Calculated properties

rhombohedral VSe₂ (vanadium diselenide) (R3m, no. 160); PBEsol+DMFT; Sommerfeld coefficient γ 14.418 mJ/(mol K²)
MnGaSi (I4/mmm), -1% biaxial strain in the (001) plane; PBEsol+DMFT; Sommerfeld coefficient γ 6.114 mJ/(mol K²)
tetragonal Au₅TiZn₄ (P4/mmm, no. 123); PBEsol+DMFT; Sommerfeld coefficient γ 16.07 mJ/(mol K²)
monoclinic Ni₅Rh₆W (C2/m, no. 12); DFT-r2SCAN; E_hull 79 meV/atom; cohesive energy per atom 5.35 eV/atom; electronic density of states at the Fermi level N(EF) 1.08 per eV per atom; band-structure Sommerfeld coefficient γ_band 30.5 mJ/(mol K²); D_calc 11.88 g/cm3; ΔHf (incl. SOC) -0.023 eV/atom